DFT results

Sc5Sn2Ge2 (space group Cmce) was studied in DFT-r2SCAN, where its volume equals 22.0 Å³/atom.

Within DFT-r2SCAN, InSb₂Se (space group P1̄, triclinic) is found to have a volume of 34.7 Å³/atom.